Within GGA-PBEsol, antifluorite Rb2Te in Fm-3m is found to have a Poisson's ratio νH in the Hill approximation of 0.306, a polycrystalline longitudinal sound velocity of 2.479 km/s, a transverse sound velocity vt of the polycrystalline aggregate of 1.310 km/s and a Debye temperature from elastic constants of 118.4 K. HgF2 (mercuric fluoride) in Fm-3m was studied in GGA-PBE, where its theoretical band gap equals 0.90 eV. the sodium calcium antimonide NaCaSb in F-43m was studied in r²SCAN, where its theoretical band gap equals 1.94 eV. Within VASP (PBEsol), the nickel Σ5(310) tilt boundary with zirconium as a segregated impurity is found to have a GB segregation energy of -1.99 eV per solute, an embrittling energy of -0.900 eV per solute and a segregation energy of the most weakly bound segregant of -1.99 eV. InAlNSb in P3m1 was studied in PET-OMAD-S (machine-learned potential), where its lowest zone-center optical phonon frequency (negative if imaginary) equals 54.55 cm^-1. the lead gold selenide PbAuSe in P2_13 was studied in r²SCAN, where its enthalpy of formation equals -0.27 eV per atom. Within HSE, the lithium lutetium niobium oxide LiLu2NbO6 in P-1 is found to have a theoretical lowest direct bandgap of 5.60 eV and a calculated density of 7.36 g cm⁻³. Within r²SCAN, the cobalt gallium germanide Co2Ga5Ge in C2/m is found to have an enthalpy of formation of -0.09 eV per atom.